DFT results

AlIn2Se2P2 (C2/m) / mBEEF / unit cell volume 315.0 Å³ / number of formula units Z 2